{"formula": "Nb₂MgO₆", "sg": "P4₂/mnm, #136", "xc": "derived from HSE06, and from the study of self-trapping (r2SCAN, with the carrier's self-interaction removed), with any spin-orbit correction", "calculated band gap (including any spin-orbit correction) minus the self-trapped electron level depth [eV]": 2.18}